DFT results

Q: What does r²SCAN+rVV10 give for GeSbP [Pm] (at 300 K)?
A: The cutoff frequency for 50% of the phonon heat transport is 45 cm⁻¹ and the cutoff frequency for 90% of the phonon heat transport is 119 cm⁻¹.

Task: estimate the r²SCAN with HSE06 band edges result for the point defect Se$_{P}$ in CoP$_{3}$ [Im$\bar{3}$] (in the growth that favours it most) (remark: further charges may be stable).
Answer: energy of defect formation with the Fermi level at the gap centre 1.16 eV

Task: estimate the DFT (r2SCAN) result for Nb$_{3}$SbTe$_{3}$ [P6$_{3}$/m].
Answer: formation energy -0.50 eV atom⁻¹

Q: What does Boltzmann equation in r²SCAN give for hexagonal GdInO$_{3}$?
A: The relative coherence contribution to the lattice thermal conductivity at room temperature (BTE, r2SCAN) is 4.44 % and the mean phonon Γ/ω at room temperature (r2SCAN BTE) is 1.93 %.

Q: What does DFT (r2SCAN) give for EuRuO$_{4}$ [Pbcn]?
A: The E above hull is 0.0 meV per atom, the cohesive energy of the solid is 5.32 eV atom⁻¹ and the ρ is 6.49 g cm⁻³.

Task: estimate the dielectric-dependent PBE0 result for an Y$_{0.8}$Pr$_{0.2}$O$_{1.5}$/Si gate stack (remark: a learned potential made the glass; this method failed its lab check; 4f levels left out).
Answer: calculated band-gap energy of the gate insulator 5.431 eV

Task: estimate the r²SCAN shifted to the HSE06 gap result for NaCuIn$_{2}$S$_{4}$ [I$\bar{4}$].
Answer: refractive index perpendicular to the c axis at 589 nm 2.71 and refractive index n$_{c}$ at 589 nm 2.55

Q: What does r²SCAN+rVV10 give for ScInS3 [P21/m]?
A: The m$_{e}$* is 1.10 m_0.

Task: estimate the r²SCAN+rVV10 result for K$_{2}$InSn$_{2}$Cl$_{7}$ [Imm2].
Answer: number of 3p electrons per potassium atom in filled states 6.0, occupied K 3p band center relative to the valence band maximum -13.09 eV, number of 5s electrons per indium atom in filled states 2.0, occupied In 5s band center relative to the valence band maximum -2.58 eV, number of 5p electrons per indium atom in filled states 0.6 and number of 5s electrons per tin atom in filled states 1.9

Task: estimate the r²SCAN, of the electrons alone, at long wavelengths result for Li$_{2}$ZnSnS$_{4}$ [Pmn2$_{1}$].
Answer: n$_{max}$ − n$_{min}$ 0.125 and n 2.151

Task: estimate the DFT (r2SCAN) result for Ca$_{3}$Ni$_{6}$PdPt$_{2}$ [R$\bar{3}$m].
Answer: formation energy -0.33 eV atom⁻¹

Q: What does hybrid DFT (HSE06) give for InPuBr$_{5}$ [P$\bar{1}$]?
A: The calculated band gap E$_{g}$ is 0.43 eV.

Q: What does DFT (r2SCAN) give for Ca$_{3}$Rh$_{2}$Zn [R$\bar{3}$c]?
A: The real permittivity ε′ at 633 nm is -2.5 and the imaginary dielectric function ε$_{2}$(633 nm) is 12.

Q: What does r²SCAN+rVV10 give for GaSb(110) with an Ag$_{2}$O$_{3}$(010) overlayer?
A: The separation work is 4.83 J/m2, the minimum distance across the interface d$_{min}$ is 1.77 Å and the interfacial dipole is 1.77 eV.

Q: What does r²SCAN+U with independent particles and r²SCAN+U's gap, at long wavelengths give for wolframite-type FeWO$_{4}$?
A: The independent-particle birefringence Δn in the long-wavelength limit is 0.174 and the static refractive index in the independent-particle approximation is 2.37.
In experiments on it, the refractive index is 2.305 (ferberite, single listed value for biaxial crystal).

Task: estimate the hybrid DFT (HSE06) result for AlB2-type NbB$_{2}$.
Answer: volume 9.1 A^3/atom

Q: What does DD-RSH-CAM give for the point defect Y$_{i}$ in YOF [Pnma]?
A: The triple donor level (+3/+2) above E$_{v}$ is 5.65 eV, the triple donor level (+3/+2) below E$_{c}$ is 2.86 eV, the double donor level (+2/+1) above E$_{v}$ is 5.95 eV, the double donor level (+2/+1) below E$_{c}$ is 2.56 eV, the donor level (+1/0) above E$_{v}$ is 7.25 eV and the donor level (+1/0) below E$_{c}$ is 1.26 eV.

Task: estimate the DFT (r2SCAN) result for BaSr$_{2}$F$_{6}$ [I4/mmm].
Answer: C$_{11}$ 108 GPa, C$_{12}$ 49.8 GPa, C$_{13}$ 47.1 GPa, C$_{33}$ 119 GPa, C$_{44}$ 29.9 GPa and C$_{66}$ 33.9 GPa

Q: What does optB88-vdW give for rock-salt GeC [Fm$\bar{3}$m]?
A: The near-Fermi-level density of states (DOS, window half-width ≈ 0.2 eV) is 0.433 states/eV per atom and the ⟨v$_{F}$⟩ is 6.924 10⁵ m/s.

Q: What does DFT (r2SCAN) give for tetragonal U$_{3}$Si (+3.6% biaxial strain in the (100) plane, other dimensions held)?
A: The near-Fermi-level density of states (DOS, window half-width ≈ 0.2 eV) is 2.038 states/eV per atom, the strain energy is 50.73 meV per atom and the half-trace of the in-plane stress tensor (compression negative) is 10.86 GPa.

Q: What does r²SCAN+U give for Ca$_{2}$MnIrO$_{6}$ [P2$_{1}$/c]?
A: The modulus of rigidity is 58.4 GPa, the tensile modulus is 153 GPa, the Poisson's ratio ν is 0.31, the ρ is 6.21 g cm⁻³, the B is 135 GPa and the elastic anisotropy (universal index) is 1.6.

Q: What does r²SCAN+U give for SrAcVO4 [I4mm]?
A: The strontium electric field gradient (V$_{zz}$) is -3.13 ×10²¹ V/m², the quadrupole asymmetry parameter for strontium is 0.00, the unsigned quadrupole coupling constant (QCC) of Sr is 23.1 MHz, the highest nuclear quadrupole resonance frequency of strontium is 3.85 MHz, the actinium electric field gradient (V$_{zz}$) is -24.2 ×10²¹ V/m² and the quadrupole asymmetry parameter for actinium is 0.00.

Q: What does r²SCAN+rVV10 with HSE06 band edges give for Fm-3m Xe(100) on Fm-3m ScN(100)?
A: The hole barrier from the film into the substrate is -4.25 eV and the electron barrier from the substrate into the film is 1.80 eV.

Task: estimate the DFT (LDA) result for AgIO$_{3}$ [R3m] (remark: without LO-TO splitting).
Answer: maximum zone-center phonon frequency (no LO-TO splitting) 555 cm⁻¹

Task: estimate the DFT (r2SCAN) result for L21 Ru$_{2}$FeSi(100) (outermost layer FeSi, subsurface 2 Ru).
Answer: work function φ 3.47 eV

Task: estimate the DFT (r2SCAN) result for Y3Sc7Ni4 [C2/m].
Answer: real permittivity ε′ at 633 nm -0.97 and imaginary dielectric function ε$_{2}$(633 nm) 17

Q: What does DFT (PBEsol) give for the point defect P$_{As}$ in chalcopyrite CdSnAs$_{2}$ (1 in 20)?
A: The substitution energy is 0.01 eV.

Task: estimate the rVV10 result for AlGaNP [P1].
Answer: volume 15.9 A^3/atom

Task: estimate the r²SCAN+rVV10 result for rhombohedral Ga$_{2}$O$_{3}$(01$\bar{1}$2) with a Ba$_{3}$P$_{2}$O$_{8}$(0001) overlayer.
Answer: separation work 0.775 J/m2, minimum distance across the interface d$_{min}$ 1.92 Å and interfacial dipole -2.39 eV

Q: What does DFT (r2SCAN) give for Sc2WFe3 [P63/mmc]?
A: The real permittivity ε′ at 633 nm is -3.4 and the imaginary dielectric function ε$_{2}$(633 nm) is 20.

Q: What does DFT (r2SCAN) give for Fr$_{2}$Np$_{2}$O$_{7}$ [C2/m]?
A: The E above hull is 0.0 meV per atom, the ρ is 7.75 g cm⁻³ and the ΔH$_{f}$ (incl. SOC) is -2.842 eV atom⁻¹.

Task: estimate the r²SCAN+SOC result for NbCo$_{4}$Al$_{3}$ [I4/mmm].
Answer: near-Fermi-level density of states (DOS, window half-width ≈ 0.2 eV) 0.281 states/eV per atom, max. atomic spin moment m$_{s}$ 0.743 μ_B and largest orbital moment magnitude on any atom 0.015 μ_B